| crystal | theory | remark | result |
|---|---|---|---|
| tetragonal YSi2(001)/D03 Fe3Al(100) junction | r2SCAN+rVV10 | - | W_sep 4.37 J m⁻²; closest atomic contact across the interface 2.37 Å; ΔΦ (YSi2 relative to Fe3Al) 0.556 eV |
| orthorhombic PtO2(010)/rock-salt KF(100) junction | r2SCAN+rVV10 | - | W_sep 0.233 J m⁻²; closest atomic contact across the interface 2.76 Å; interface dipole (ID) 0.873 eV |
| cubic Cs2TeBr6(100)/spinel MgSc2S4(100) junction | r2SCAN+rVV10 | - | W_sep 0.79 J m⁻²; closest atomic contact across the interface 2.53 Å; interface dipole (ID) -2.23 eV |
| F-43m GaAs(110) on Pm-3m TlCl(110) | r2SCAN+rVV10 | - | W_sep 0.483 J m⁻²; closest atomic contact across the interface 2.47 Å; interface dipole (ID) 1.26 eV |
| Os(0001) on RuSi(110) (caesium chloride structure) | r2SCAN+rVV10 | - | W_sep 4.80 J m⁻²; work of adhesion (capped at twice the metal surface energy) 4.80 J m⁻²; equilibrium contact angle 72 °; metal–substrate distance 2.10 Å |
| cubic LiCl(100)/tetragonal Ga2AsP(001) [zincblende (100)] junction | r2SCAN+rVV10 | - | W_sep 0.280 J m⁻²; closest atomic contact across the interface 2.44 Å; interface dipole (ID) -0.962 eV |
| tetragonal Ga2Te5(100)/tetragonal CuInSe2(101) junction | r2SCAN+rVV10 | - | W_sep 0.341 J m⁻²; closest atomic contact across the interface 2.91 Å; interface dipole (ID) -0.542 eV |
| Pnnm Bi2O2S(110) on P63/mmc GaSe(0001) | r2SCAN+rVV10 | - | W_sep 0.254 J m⁻²; closest atomic contact across the interface 3.25 Å; interface dipole (ID) -0.00222 eV |
| bcc Nb(100)/rhombohedral KLaO2(10-14) junction | r2SCAN+rVV10 | this method failed a lab check: work of separation | W_sep 1.37 J m⁻² |
| orthorhombic PtSi(101)/hexagonal Mg(0001) junction | r2SCAN+rVV10 | - | W_sep 2.56 J m⁻²; closest atomic contact across the interface 2.68 Å; ΔΦ (PtSi relative to Mg) 1.17 eV |
| cubic BP(110)/cubic GaAs(110) junction | r2SCAN+rVV10 | - | W_sep 1.55 J m⁻²; closest atomic contact across the interface 2.06 Å; interface dipole (ID) 0.93 eV |
| Ti(0001)/ZrO2(101) (tetragonal zirconia type) interface | r2SCAN+rVV10 | this method failed its lab check | W_sep 2.76 J m⁻²; work of adhesion (capped at twice the metal surface energy) 2.76 J m⁻²; equilibrium contact angle 82 ° |